compound, symmetry, theory, result
La5Sc, "R32, No. 155", r²SCAN, Drude plasma frequency 1.64 eV; root-mean-square Fermi velocity 1.84 ×10⁵ m/s; bulk resistivity × electron mean free path 35.6 ×10⁻¹⁶ Ω m²; minimum plasma energy ħω_p 1.46 eV; ħω_p (max) 1.72 eV; resistivity scaling figure of merit ρλ for the best axis 32.7 ×10⁻¹⁶ Ω m²
LaRh4O8, "R-3m, No. 166", r²SCAN, Drude plasma frequency 0.64 eV; root-mean-square Fermi velocity 1.54 ×10⁵ m/s; bulk resistivity × electron mean free path 203 ×10⁻¹⁶ Ω m²; minimum plasma energy ħω_p 0.08 eV; ħω_p (max) 0.78 eV; resistivity scaling figure of merit ρλ for the best axis 137 ×10⁻¹⁶ Ω m²
ZrTaMoIr, "F-43m, No. 216", r²SCAN, Drude plasma frequency 3.39 eV; root-mean-square Fermi velocity 5.91 ×10⁵ m/s; bulk resistivity × electron mean free path 26.7 ×10⁻¹⁶ Ω m²
Heusler Co2TiSn, Fm-3m, r²SCAN, Drude plasma frequency 2.99 eV; root-mean-square Fermi velocity 4.79 ×10⁵ m/s; bulk resistivity × electron mean free path 26.9 ×10⁻¹⁶ Ω m²; transport spin polarization 100 %
Mg8IrSn2, "Immm, No. 71", r²SCAN, Drude plasma frequency 3.82 eV; root-mean-square Fermi velocity 6.48 ×10⁵ m/s; bulk resistivity × electron mean free path 23.5 ×10⁻¹⁶ Ω m²; minimum plasma energy ħω_p 3.49 eV; ħω_p (max) 4.22 eV; resistivity scaling figure of merit ρλ for the best axis 20.2 ×10⁻¹⁶ Ω m²
Sr2CaUAs4, "P2/m, No. 10", r²SCAN+rVV10, Drude plasma frequency 1.20 eV; root-mean-square Fermi velocity 2.50 ×10⁵ m/s; bulk resistivity × electron mean free path 89.6 ×10⁻¹⁶ Ω m²; minimum plasma energy ħω_p 0.70 eV; ħω_p (max) 1.61 eV; resistivity scaling figure of merit ρλ for the best axis 46.8 ×10⁻¹⁶ Ω m²
Zr3O, R32, r²SCAN, Drude plasma frequency 1.71 eV; root-mean-square Fermi velocity 2.39 ×10⁵ m/s; bulk resistivity × electron mean free path 42.8 ×10⁻¹⁶ Ω m²; minimum plasma energy ħω_p 1.39 eV; ħω_p (max) 2.20 eV; resistivity scaling figure of merit ρλ for the best axis 27.5 ×10⁻¹⁶ Ω m²
IrAuB, "Fddd, No. 70", r²SCAN, Drude plasma frequency 3.40 eV; root-mean-square Fermi velocity 5.78 ×10⁵ m/s; bulk resistivity × electron mean free path 26.3 ×10⁻¹⁶ Ω m²; minimum plasma energy ħω_p 2.84 eV; ħω_p (max) 4.26 eV; resistivity scaling figure of merit ρλ for the best axis 18.2 ×10⁻¹⁶ Ω m²
Sm2MnGa6, "Fm-3m, No. 225", r²SCAN, Drude plasma frequency 4.37 eV; root-mean-square Fermi velocity 7.35 ×10⁵ m/s; bulk resistivity × electron mean free path 20.0 ×10⁻¹⁶ Ω m²; transport spin polarization -19 %
Y6AgAl3, "P21/m, No. 11", r²SCAN, Drude plasma frequency 1.59 eV; root-mean-square Fermi velocity 1.74 ×10⁵ m/s; bulk resistivity × electron mean free path 36.9 ×10⁻¹⁶ Ω m²; minimum plasma energy ħω_p 1.30 eV; ħω_p (max) 1.74 eV; resistivity scaling figure of merit ρλ for the best axis 31.4 ×10⁻¹⁶ Ω m²
Sc2Pt3, "Fdd2, No. 43", r²SCAN, Drude plasma frequency 2.54 eV; root-mean-square Fermi velocity 3.34 ×10⁵ m/s; bulk resistivity × electron mean free path 27.1 ×10⁻¹⁶ Ω m²; minimum plasma energy ħω_p 2.42 eV; ħω_p (max) 2.75 eV; resistivity scaling figure of merit ρλ for the best axis 23.1 ×10⁻¹⁶ Ω m²
RhIrPd, "Pmmn, No. 59", r²SCAN, Drude plasma frequency 6.52 eV; root-mean-square Fermi velocity 4.03 ×10⁵ m/s; bulk resistivity × electron mean free path 5.20 ×10⁻¹⁶ Ω m²; minimum plasma energy ħω_p 5.77 eV; ħω_p (max) 7.20 eV; resistivity scaling figure of merit ρλ for the best axis 4.35 ×10⁻¹⁶ Ω m²
Hf2ZrSn, "Cmcm, No. 63", r²SCAN, Drude plasma frequency 2.70 eV; root-mean-square Fermi velocity 3.65 ×10⁵ m/s; bulk resistivity × electron mean free path 26.0 ×10⁻¹⁶ Ω m²; minimum plasma energy ħω_p 2.13 eV; ħω_p (max) 3.13 eV; resistivity scaling figure of merit ρλ for the best axis 19.1 ×10⁻¹⁶ Ω m²
PtGe, "P63/mmc, No. 194", r²SCAN, Drude plasma frequency 7.49 eV; root-mean-square Fermi velocity 9.51 ×10⁵ m/s; bulk resistivity × electron mean free path 8.80 ×10⁻¹⁶ Ω m²; minimum plasma energy ħω_p 6.42 eV; ħω_p (max) 7.97 eV; resistivity scaling figure of merit ρλ for the best axis 7.84 ×10⁻¹⁶ Ω m²
CoPdSe4, "P21/c, No. 14", r²SCAN, Drude plasma frequency 2.68 eV; root-mean-square Fermi velocity 3.42 ×10⁵ m/s; bulk resistivity × electron mean free path 26.0 ×10⁻¹⁶ Ω m²; minimum plasma energy ħω_p 2.49 eV; ħω_p (max) 2.85 eV; resistivity scaling figure of merit ρλ for the best axis 23.2 ×10⁻¹⁶ Ω m²
CaMg4Sn2, "P42/mnm, No. 136", r²SCAN, Drude plasma frequency 2.85 eV; root-mean-square Fermi velocity 4.49 ×10⁵ m/s; bulk resistivity × electron mean free path 29.9 ×10⁻¹⁶ Ω m²; minimum plasma energy ħω_p 2.53 eV; ħω_p (max) 3.00 eV; resistivity scaling figure of merit ρλ for the best axis 28.6 ×10⁻¹⁶ Ω m²
Ca2La2Zn3, "R-3m, No. 166", r²SCAN, Drude plasma frequency 1.89 eV; root-mean-square Fermi velocity 2.90 ×10⁵ m/s; bulk resistivity × electron mean free path 43.0 ×10⁻¹⁶ Ω m²; minimum plasma energy ħω_p 1.34 eV; ħω_p (max) 2.10 eV; resistivity scaling figure of merit ρλ for the best axis 34.9 ×10⁻¹⁶ Ω m²
Pd12PtIn3, "P4/mmm, No. 123", r²SCAN, Drude plasma frequency 3.62 eV; root-mean-square Fermi velocity 2.98 ×10⁵ m/s; bulk resistivity × electron mean free path 13.8 ×10⁻¹⁶ Ω m²; minimum plasma energy ħω_p 2.91 eV; ħω_p (max) 3.93 eV; resistivity scaling figure of merit ρλ for the best axis 11.9 ×10⁻¹⁶ Ω m²
Y2Cu4Ga3Al, "P-4m2, No. 115", r²SCAN, Drude plasma frequency 5.89 eV; root-mean-square Fermi velocity 7.17 ×10⁵ m/s; bulk resistivity × electron mean free path 10.7 ×10⁻¹⁶ Ω m²; minimum plasma energy ħω_p 5.72 eV; ħω_p (max) 5.97 eV; resistivity scaling figure of merit ρλ for the best axis 9.93 ×10⁻¹⁶ Ω m²
AgAu8Ga6, R-3, r²SCAN, Drude plasma frequency 6.49 eV; root-mean-square Fermi velocity 10.5 ×10⁵ m/s; bulk resistivity × electron mean free path 12.8 ×10⁻¹⁶ Ω m²; minimum plasma energy ħω_p 6.37 eV; ħω_p (max) 6.56 eV; resistivity scaling figure of merit ρλ for the best axis 12.4 ×10⁻¹⁶ Ω m²
Sr3Bi2F, "Pnma, No. 62", r²SCAN+rVV10, Drude plasma frequency 2.88 eV; root-mean-square Fermi velocity 7.03 ×10⁵ m/s; bulk resistivity × electron mean free path 44.3 ×10⁻¹⁶ Ω m²; minimum plasma energy ħω_p 0.17 eV; ħω_p (max) 4.96 eV; resistivity scaling figure of merit ρλ for the best axis 15.0 ×10⁻¹⁶ Ω m²
Ni3AuGe6, "R-3m, No. 166", r²SCAN, Drude plasma frequency 5.29 eV; root-mean-square Fermi velocity 7.41 ×10⁵ m/s; bulk resistivity × electron mean free path 13.7 ×10⁻¹⁶ Ω m²; minimum plasma energy ħω_p 3.51 eV; ħω_p (max) 5.99 eV; resistivity scaling figure of merit ρλ for the best axis 10.9 ×10⁻¹⁶ Ω m²
La2Pt4GaSn3, "P-4m2, No. 115", r²SCAN, Drude plasma frequency 4.11 eV; root-mean-square Fermi velocity 5.27 ×10⁵ m/s; bulk resistivity × electron mean free path 16.2 ×10⁻¹⁶ Ω m²; minimum plasma energy ħω_p 2.22 eV; ħω_p (max) 4.78 eV; resistivity scaling figure of merit ρλ for the best axis 12.1 ×10⁻¹⁶ Ω m²
Zr3Ni5, "Cmcm, No. 63", r²SCAN, Drude plasma frequency 2.33 eV; root-mean-square Fermi velocity 2.18 ×10⁵ m/s; bulk resistivity × electron mean free path 21.1 ×10⁻¹⁶ Ω m²; minimum plasma energy ħω_p 2.15 eV; ħω_p (max) 2.50 eV; resistivity scaling figure of merit ρλ for the best axis 18.5 ×10⁻¹⁶ Ω m²
LaAu4Zn6, "P-6m2, No. 187", r²SCAN, Drude plasma frequency 5.26 eV; root-mean-square Fermi velocity 6.77 ×10⁵ m/s; bulk resistivity × electron mean free path 12.8 ×10⁻¹⁶ Ω m²; minimum plasma energy ħω_p 4.37 eV; ħω_p (max) 6.69 eV; resistivity scaling figure of merit ρλ for the best axis 8.57 ×10⁻¹⁶ Ω m²
Ba2Zn4In3Ge, "P-4m2, No. 115", r²SCAN, Drude plasma frequency 4.40 eV; root-mean-square Fermi velocity 6.58 ×10⁵ m/s; bulk resistivity × electron mean free path 17.5 ×10⁻¹⁶ Ω m²; minimum plasma energy ħω_p 2.99 eV; ħω_p (max) 4.96 eV; resistivity scaling figure of merit ρλ for the best axis 13.9 ×10⁻¹⁶ Ω m²
Mg4In4Ga, "I4/mmm, No. 139", r²SCAN, Drude plasma frequency 7.25 eV; root-mean-square Fermi velocity 11.2 ×10⁵ m/s; bulk resistivity × electron mean free path 11.1 ×10⁻¹⁶ Ω m²; minimum plasma energy ħω_p 7.14 eV; ħω_p (max) 7.47 eV; resistivity scaling figure of merit ρλ for the best axis 10.2 ×10⁻¹⁶ Ω m²
AgPdSnSe4, Imma, r²SCAN, Drude plasma frequency 2.53 eV; root-mean-square Fermi velocity 4.19 ×10⁵ m/s; bulk resistivity × electron mean free path 33.5 ×10⁻¹⁶ Ω m²; minimum plasma energy ħω_p 2.27 eV; ħω_p (max) 2.86 eV; resistivity scaling figure of merit ρλ for the best axis 24.5 ×10⁻¹⁶ Ω m²
AgAu3, "Cmmm, No. 65", r²SCAN, Drude plasma frequency 8.76 eV; root-mean-square Fermi velocity 14.0 ×10⁵ m/s; bulk resistivity × electron mean free path 9.18 ×10⁻¹⁶ Ω m²; minimum plasma energy ħω_p 8.33 eV; ħω_p (max) 9.32 eV; resistivity scaling figure of merit ρλ for the best axis 8.16 ×10⁻¹⁶ Ω m²